Computed values

| compound | space group | method | unit cell volume (Z = 4) [Å³] | volume per atom [Å³] |
|---|---|---|---|---|
| PdS2 (palladium disulfide) | Pbca, No. 61 | hybrid DFT (HSE06) | 265.1 | 22.09 |